DFT results

| Compound | Symmetry | System | Theory | Remark | Result |
|---|---|---|---|---|---|
| K₃ErSi₃O₈(OH)₂ | Pnma | Mg replacing Er | r2SCAN with HSE06 band edges | further charges may be stable | zero-phonon line energy E_ZPL for capture of an electron by the defect with charge 0 4.35 eV; reorganization energy for electron capture by the q = 0 defect 1.81 eV; avg. phonon energy (e⁻ capture at q = 0) 88 meV; classical activation energy for non-radiative electron capture by a centre of charge 0 0.89 eV; free-to-bound emission peak (radiative electron capture, initial q = 0) 2.53 eV; full width at half maximum of the emission band at 300 K for electron capture at charge 0 0.97 eV |
| brannerite-type ZnV₂O₆ | - | Al replacing Zn | HSE06 | further charges may be stable | ZPL position for hole capture by a center of charge 0 2.52 eV; lattice relaxation energy for hole capture by the 0 charge state 1.08 eV; average phonon energy for hole capture in charge state 0 76 meV; classical hole capture barrier from the configuration coordinate diagram (initial charge 0) 0.48 eV; E_em (radiative h⁺ capture, initial charge 0) 1.44 eV; full width at half maximum of the emission band at 300 K for hole capture at charge 0 0.71 eV |